{"compound": "Sr2Ta2O7", "space_group": "Cmcm", "system": "V(O), 8f (0, 0.21, 0.01), growth conditions giving the lowest defect formation energy", "method": "r2SCAN with HSE06 band edges", "remark": "further charges may be stable; The perfect crystal gains by a distortion that a defect or a carrier set off in another calculation, so it is probably unstable at 0 K, and these numbers are for the undistorted form", "E_f(q = +2, EF = E_VBM) [eV]": -6.55, "E_f(q = +1, EF = E_VBM) [eV]": -2.72}
{"compound": "UO2F2", "space_group": "R-3m", "method": "rVV10", "formation energy [eV/atom]": -3.39, "observed": "formation enthalpy = -1653.5 kJ/mol (single crystal, 298.15 K, solution calorimetry)"}
{"compound": "BaGa2SiSe6", "space_group": "P1", "method": "r2SCAN+rVV10", "energy separation ΔE to the next valence band [eV]": 0.12}
{"compound": "ordered Sc0.125Al0.75Ga0.125N", "space_group": "P3m1", "system": "+2.4% strain applied along the [0001] axis", "method": "r²SCAN", "median of the energy distribution of optical transitions [eV]": 8.583, "energy relative to the unstrained structure [meV/atom]": 6.138, "axial stress under uniaxial loading (tensile positive) [GPa]": 7.774}